Simulation summary

At the MS0 level, SrCa2Te3 (Immm) shows a unit cell volume of 417.4 Å³ and a number of atoms in the cell of 12.